Q: What does r2SCAN meta-GGA give for the Al3 Nb12 Ta1 (0 1 3) surface in #47?
A: The surface energy σ is 2.5 J/m².